DFT results

DFT (r2SCAN) run on TaO2 (space group Pbca) finished: energy above the ground-state hull = 50 meV atom⁻¹, atomisation energy per atom = 7.39 eV per atom, density of states at the Fermi level = 0.05 per eV per atom, band value of the electronic specific heat coefficient = 0.36 mJ/(mol K²), mass per unit volume = 10.17 g/cm³, formation energy E_f calculated with spin–orbit coupling (SOC) = -2.835 eV per atom; vs observed: TaO2 (phase not stated): density 10 g/cm³ (tetragonal)